Calculated properties

1. monoclinic BaCuN (C2/c, #15): r²SCAN + spin-orbit coupling (remark: The undoped crystal's own electrons and holes change the coefficient by 10 μV/K or more up to 10²⁰ per cm³ at 300 K, up to 10²⁰ at 600 K and up to 10²¹ at 900 K, and the second set's often at heavier doping and lower temperature too. Those values, of which some even have their sign reversed, hang on the gap, and on giving electrons and holes the same relaxation time. r2SCAN can close a real gap. HSE06 gives these bands a gap of 0.55 eV) undoped Seebeck coefficient with scattering by density of states (300 K) -122 μV/K, undoped Seebeck coefficient with scattering by density of states (600 K) -101 μV/K, undoped Seebeck coefficient with scattering by density of states (900 K) -86 μV/K
2. Zr3TiS8 (R-3m): r²SCAN + spin-orbit coupling (remark: The undoped crystal's own electrons and holes change the coefficient by 10 μV/K or more up to 10¹⁸ per cm³ at 600 K and up to 10¹⁹ at 900 K, and the second set's often at heavier doping and lower temperature too. Those values hang on the gap, and on giving electrons and holes the same relaxation time. r2SCAN usually makes a gap too narrow. HSE06 gives these bands a gap of 1.28 eV) undoped Seebeck coefficient with scattering by density of states (600 K) -311 μV/K, undoped Seebeck coefficient with scattering by density of states (900 K) -86 μV/K
3. hexagonal SrIn$_2$ (P6$_3$/mmc, #194): HSE06 + spin-orbit coupling undoped Seebeck coefficient with scattering by density of states (300 K) -6 μV/K
4. Sn3TeSeS (P21/m): r²SCAN + spin-orbit coupling (remark: The undoped crystal's own electrons and holes change the coefficient by 10 μV/K or more up to 10¹⁹ per cm³ at 600 K and up to 10¹⁹ at 900 K, and the second set's often at heavier doping and lower temperature too. Those values, of which some even have their sign reversed, hang on the gap, and on giving electrons and holes the same relaxation time. r2SCAN usually makes a gap too narrow. HSE06 gives these bands a gap of 0.54 eV) undoped Seebeck coefficient with scattering by density of states (300 K) -461 μV/K, undoped Seebeck coefficient with scattering by density of states (600 K) -307 μV/K, undoped Seebeck coefficient with scattering by density of states (900 K) -230 μV/K
5. trigonal HgCdSe$_2$ (P3m1, #156): r²SCAN + spin-orbit coupling (remark: The undoped crystal's own electrons and holes change the coefficient by 10 μV/K or more up to 10¹⁹ per cm³ at 300 K, up to 10¹⁹ at 600 K and up to 10²⁰ at 900 K, and the second set's often at heavier doping and lower temperature too. Those values, of which some even have their sign reversed, hang on the gap, and on giving electrons and holes the same relaxation time. r2SCAN usually makes a gap too narrow. HSE06 gives these bands a gap of 0.47 eV) undoped Seebeck coefficient with scattering by density of states (300 K) -74 μV/K, undoped Seebeck coefficient with scattering by density of states (600 K) -43 μV/K, undoped Seebeck coefficient with scattering by density of states (900 K) -37 μV/K
6. hexagonal W$_3$MoTe$_2$Se$_6$ (P$\bar{6}$m2, #187): HSE06 + spin-orbit coupling undoped Seebeck coefficient with scattering by density of states (600 K) -212 μV/K, undoped Seebeck coefficient with scattering by density of states (900 K) -191 μV/K
7. SrMg2Bi2 (P-3m1): r²SCAN + spin-orbit coupling (remark: The undoped crystal's own electrons and holes change the coefficient by 10 μV/K or more up to 10¹⁸ per cm³ at 600 K and up to 10¹⁹ at 900 K, and the second set's often at heavier doping and lower temperature too. Those values hang on the gap, and on giving electrons and holes the same relaxation time. r2SCAN usually makes a gap too narrow. HSE06 gives these bands a gap of 0.50 eV) undoped Seebeck coefficient with scattering by density of states (900 K) 185 μV/K
8. tetragonal CuGa$_2$AsTe$_2$ (I$\bar{4}$m2, #119): HSE06 + spin-orbit coupling undoped Seebeck coefficient with scattering by density of states (600 K) -622 μV/K, undoped Seebeck coefficient with scattering by density of states (900 K) -404 μV/K
9. tetragonal SrCu$_2$F$_8$ (I422, #97): r²SCAN + spin-orbit coupling (remark: The holes are so heavy that they may hop rather than move in bands, which the calculation assumes) undoped Seebeck coefficient with scattering by density of states (900 K) -220 μV/K
10. orthorhombic Ca$_5$Te$_4$S (Immm, #71): r²SCAN + spin-orbit coupling undoped Seebeck coefficient with scattering by density of states (900 K) 201 μV/K
11. BiTeI (P3m1): HSE06 + spin-orbit coupling undoped Seebeck coefficient with scattering by density of states (300 K) -370 μV/K, undoped Seebeck coefficient with scattering by density of states (600 K) -255 μV/K, undoped Seebeck coefficient with scattering by density of states (900 K) -204 μV/K
12. triclinic BaSr$_3$Bi$_4$O$_{12}$ (P1, #1): HSE06 + spin-orbit coupling undoped Seebeck coefficient with scattering by density of states (600 K) -786 μV/K, undoped Seebeck coefficient with scattering by density of states (900 K) -520 μV/K
13. tetragonal Cu$_2$InGaTe$_4$ (I$\bar{4}$2m, #121): r²SCAN + spin-orbit coupling (remark: The undoped crystal's own electrons and holes change the coefficient by 10 μV/K or more up to 10¹⁸ per cm³ at 300 K, up to 10¹⁹ at 600 K and up to 10²⁰ at 900 K, and the second set's often at heavier doping and lower temperature too. Those values, of which some even have their sign reversed, hang on the gap, and on giving electrons and holes the same relaxation time. r2SCAN usually makes a gap too narrow. HSE06 gives these bands a gap of 0.62 eV) undoped Seebeck coefficient with scattering by density of states (300 K) -246 μV/K, undoped Seebeck coefficient with scattering by density of states (600 K) -171 μV/K, undoped Seebeck coefficient with scattering by density of states (900 K) -140 μV/K
14. hexagonal Ba$_3$As$_2$P (P$\bar{6}$2m, #189): HSE06 + spin-orbit coupling undoped Seebeck coefficient with scattering by density of states (600 K) -760 μV/K, undoped Seebeck coefficient with scattering by density of states (900 K) -531 μV/K
15. orthorhombic CdGeAsP (I2$_1$2$_1$2$_1$, #24): HSE06 + spin-orbit coupling undoped Seebeck coefficient with scattering by density of states (600 K) -897 μV/K, undoped Seebeck coefficient with scattering by density of states (900 K) -596 μV/K
16. Ba2Ag2AsP (P-6m2): HSE06 + spin-orbit coupling undoped Seebeck coefficient with scattering by density of states (600 K) 606 μV/K, undoped Seebeck coefficient with scattering by density of states (900 K) 413 μV/K
17. monoclinic ZrSe$_3$ (P2$_1$/m, #11): HSE06 + spin-orbit coupling undoped Seebeck coefficient with scattering by density of states (600 K) -209 μV/K, undoped Seebeck coefficient with scattering by density of states (900 K) -206 μV/K
18. trigonal MgZn$_2$N$_2$ (P$\bar{3}$m1, #164): HSE06 + spin-orbit coupling undoped Seebeck coefficient with scattering by density of states (900 K) -787 μV/K
19. hexagonal LaCuSn (P6$_3$/mmc, #194): r²SCAN + spin-orbit coupling (remark: The undoped crystal's own electrons and holes change the coefficient by 10 μV/K or more up to 10²⁰ per cm³ at 300 K, up to 10²¹ at 600 K and up to 10²¹ at 900 K, and the second set's often at heavier doping and lower temperature too. Those values, of which some even have their sign reversed, hang on the overlap, and on giving electrons and holes the same relaxation time. r2SCAN can close a real gap. HSE06 gives these bands no gap) undoped Seebeck coefficient with scattering by density of states (300 K) 11 μV/K, undoped Seebeck coefficient with scattering by density of states (600 K) 27 μV/K, undoped Seebeck coefficient with scattering by density of states (900 K) 32 μV/K
20. orthorhombic Ba$_2$AgSi$_3$ (Fddd, #70): r²SCAN + spin-orbit coupling (remark: The undoped crystal's own electrons and holes change the coefficient by 10 μV/K or more up to 10¹⁹ per cm³ at 300 K, up to 10²⁰ at 600 K and up to 10²¹ at 900 K, and the second set's often at heavier doping and lower temperature too. Those values, of which some even have their sign reversed, hang on the gap, and on giving electrons and holes the same relaxation time. r2SCAN usually makes a gap too narrow) undoped Seebeck coefficient with scattering by density of states (300 K) -144 μV/K, undoped Seebeck coefficient with scattering by density of states (600 K) -93 μV/K, undoped Seebeck coefficient with scattering by density of states (900 K) -70 μV/K
21. Sr5Bi2O2 (P4/mmm): r²SCAN + spin-orbit coupling (remark: The undoped crystal's own electrons and holes change the coefficient by 10 μV/K or more up to 10¹⁸ per cm³ at 600 K and up to 10¹⁹ at 900 K, and the second set's often at heavier doping and lower temperature too. Those values hang on the gap, and on giving electrons and holes the same relaxation time. r2SCAN usually makes a gap too narrow. HSE06 gives these bands a gap of 0.63 eV) undoped Seebeck coefficient with scattering by density of states (300 K) 257 μV/K, undoped Seebeck coefficient with scattering by density of states (600 K) 92 μV/K, undoped Seebeck coefficient with scattering by density of states (900 K) 18 μV/K
22. zincblende CdO: r²SCAN + spin-orbit coupling (remark: The undoped crystal's own electrons and holes change the coefficient by 10 μV/K or more up to 10¹⁹ per cm³ at 300 K, up to 10²⁰ at 600 K and up to 10²⁰ at 900 K, and the second set's often at heavier doping and lower temperature too. Those values, of which some even have their sign reversed, hang on the gap, and on giving electrons and holes the same relaxation time. r2SCAN usually makes a gap too narrow. HSE06 gives these bands a gap of 0.97 eV) undoped Seebeck coefficient with scattering by density of states (300 K) -18 μV/K, undoped Seebeck coefficient with scattering by density of states (600 K) -19 μV/K, undoped Seebeck coefficient with scattering by density of states (900 K) -23 μV/K
23. monoclinic Ag$_2$BiScSe$_4$ (P2/m, #10): HSE06 + spin-orbit coupling undoped Seebeck coefficient with scattering by density of states (600 K) 194 μV/K, undoped Seebeck coefficient with scattering by density of states (900 K) 221 μV/K
24. trigonal YbI$_2$ (P$\bar{3}$m1, #164): r²SCAN + spin-orbit coupling (remark: The undoped crystal's own electrons and holes change the coefficient by 10 μV/K or more up to 10¹⁹ per cm³ at 300 K, up to 10²¹ at 600 K and up to 10²¹ at 900 K, and the second set's often at heavier doping and lower temperature too. Those values, of which some even have their sign reversed, hang on the gap, and on giving electrons and holes the same relaxation time. r2SCAN usually makes a gap too narrow. HSE06 gives these bands a gap of 2.43 eV; The holes are so heavy that they may hop rather than move in bands, which the calculation assumes) undoped Seebeck coefficient with scattering by density of states (300 K) -576 μV/K, undoped Seebeck coefficient with scattering by density of states (600 K) -274 μV/K, undoped Seebeck coefficient with scattering by density of states (900 K) -198 μV/K